| formula | symmetry | system | method | remark | result |
|---|---|---|---|---|---|
| (10-1) LaZnB5O10 surface | P21/c | O-terminated, with B (out of BO2), 2 O (out of BO2) and O beneath | DFT-r2SCAN | - | Δz of surface O (positive away from the slab center) -0.20 Å |
| (010) Sr3PdIrO6 surface | C2/c | Sr2O2-terminated, with Sr beneath | DFT-r2SCAN | - | Δz of surface Sr (positive away from the slab center) -0.16 Å; Δz of surface O (positive away from the slab center) -0.01 Å |
| (101) Y5Al surface | P4/mmm | Y-terminated, with Y and YAl beneath | DFT-r2SCAN | - | Δz of surface Y (positive away from the slab center) -0.21 Å |
| (100) Pb3O4 surface | Pbam | terminated by 2 O, with 3 Pb beneath | DFT-r2SCAN | - | Δz of surface O (positive away from the slab center) -0.10 Å |
| (101) ErCo2B2 surface | I4/mmm | terminated by a half layer of Er, with Co beneath | DFT-r2SCAN | - | Δz of surface Er (positive away from the slab center) -0.17 Å |
| (010) ordered Mg0.5Zn0.5Se surface | Cm | MgZnSe2-terminated, with MgZnSe2 beneath | r2SCAN+rVV10 | - | Δz of surface Zn (positive away from the slab center) -0.53 Å; Δz of surface Mg (positive away from the slab center) -0.36 Å |
| (101) TlTaS3 surface | Pnma | S-terminated, with Tl beneath | DFT-r2SCAN | - | Δz of surface S (positive away from the slab center) 0.06 Å |
| RhSbO4 | I41md | (110) surface, ending in 2 O over RhSb | DFT-r2SCAN | - | Δz of surface O (positive away from the slab center) 0.04 Å |
| RbAu | Pm-3m | (100) surface, ending in half a plane of Rb over Au | DFT-r2SCAN | The ionisation energy lies outside the usual range, so it may be wrong | Δz of surface Rb (positive away from the slab center) -0.44 Å |
| (111) Ba2Cu2O3 surface | C2/m | O-terminated, with Cu beneath | DFT-r2SCAN | - | Δz of surface O (positive away from the slab center) -0.19 Å |
| (011) Ba2RhPdIn6 surface | Immm | terminated by a half layer of Pd, with Ba beneath | DFT-r2SCAN | - | Δz of surface Pd (positive away from the slab center) -0.76 Å |
| BaMg2Ge2 | I4/mmm | (103) surface, ending in Mg over Ge | DFT-r2SCAN | - | Δz of surface Mg (positive away from the slab center) -0.20 Å |